1. tetragonal intermetallic RhIr3Al4 [No. 123]: r²SCAN cell volume V (8 atoms) 106.8 Å³, volume per atom 13.35 Å³
2. monoclinic Br2Cl7Fe2Tl3 [No. 8]: r2SCAN+U+rVV10 conventional cell volume 724.1 Å³, number of atoms in the cell 28
3. trigonal Al3AsP2 [No. 156]: PBE cell volume V (6 atoms) 130.7 Å³, volume per atom 21.78 Å³
4. YScTa2O8 [P2]: SevenNet-0+D3(BJ) (machine-learned potential) unit cell volume 148.2 Å³, number of formula units Z 1
5. chalcopyrite ZnGeP2 [I-42d]: optB88-vdW conventional cell volume 327.4 Å³, number of formula units Z 4
6. monoclinic ordered WS0.5Te1.5 [No. 6]: r2SCAN+D3(BJ) unit cell volume 296.4 Å³, number of atoms in the cell 12
7. orthorhombic manganese cobalt silicide MnCoSi4 [No. 47]: r²SCAN volume of the conventional unit cell (Z = 1) 75.00 Å³
8. tetragonal intermetallic NiCuZn2 [No. 123]: r²SCAN conventional cell volume 48.12 Å³, number of formula units Z 1
9. cubic Laves phase LaMg2: r²SCAN unit cell volume 677.6 Å³, number of formula units Z 8
10. cubic ordered MgTe0.25Se0.75 [No. 221]: r²SCAN unit-cell volume (8 atoms) 175.7 Å³, volume per atom 21.96 Å³
11. cubic SZO [No. 221]: WC cell volume (Z = 1) 70.71 Å³
12. tetragonal As3NaSi2 [No. 137]: r²SCAN unit cell volume 1169 Å³, number of formula units Z 8
13. Heusler MnCo2Si [Fm-3m]: PBEsol unit cell volume 171.7 Å³, number of atoms in the cell 16
14. tetragonal tungsten platinum germanide WPtGe [No. 129]: PBEsol unit cell volume 95.44 Å³, number of atoms in the cell 6, volume per atom 15.91 Å³
15. ZrCo2 [Fd-3m]: PET-OMat-S (machine-learned potential) conventional cell volume (24 atoms) 328.4 Å³
16. tetragonal Hg4S3Se [No. 139]: PBEsol volume of the unit cell 334.7 Å³, number of formula units Z 2
17. tetragonal FLaPRh [No. 129]: SevenNet-l3i5 (machine-learned potential) unit cell volume 143.5 Å³, number of formula units Z 2, volume per atom 17.94 Å³
18. U4O9 [Pm-3m]: r2SCAN+U unit cell volume (13 atoms) 160.0 Å³
19. monoclinic GeHfO8Si2 [No. 10]: MACE-MPA-0+D3(BJ) (machine-learned potential) conventional cell volume 112.1 Å³, number of atoms in the cell 12
20. monoclinic thallium lead indium bromide Tl2PbIn2Br6 [No. 12]: r2SCAN+rVV10 unit cell volume (22 atoms) 813.3 Å³
21. monoclinic ordered Hf0.875Zr0.125C [No. 12]: PBE unit-cell volume (32 atoms) 405.8 Å³
22. cubic scandium indium fluoride ScIn4F7 [No. 216]: r2SCAN+U volume of the unit cell (48 atoms) 1125 Å³, volume per atom 23.43 Å³
23. orthorhombic Ge2HgS4Sn [No. 65]: r²SCAN unit cell volume 340.5 Å³, number of formula units Z 2
24. tetragonal germania (GeO2) [No. 82]: PBE volume of the conventional unit cell 729.0 Å³, number of atoms in the cell 30, volume per atom 24.30 Å³
25. monoclinic N2SbSe2 [No. 12]: rVV10 conventional cell volume 260.0 Å³, number of atoms in the cell 10
26. VMoSSe3 [P3m1]: rVV10 unit-cell volume (Z = 1) 123.0 Å³
27. Sc2Pd2Pb [P4/mbm]: HSE06 volume of the conventional unit cell (10 atoms) 195.2 Å³
28. tetragonal intermetallic Sc4ZnAuAg6 [No. 107]: vdW-DF3-opt1 cell volume V (24 atoms) 429.8 Å³
29. As5P3 [P1]: LDA (remark: doubtful: it relaxed to a cell whose proportions differ from the given one's by over 8%) unit cell volume (Z = 1) 158.1 Å³
30. Si2SnGe [Fmm2]: MACE-MPA-0 (machine-learned potential) unit-cell volume 415.3 Å³, number of formula units Z 4, volume per atom 25.96 Å³
31. InAl4P5 [I-4]: LDA conventional cell volume (20 atoms) 416.9 Å³
32. cubic C4CuGaN4 [No. 215]: PBEsol unit cell volume 194.5 Å³, number of formula units Z 1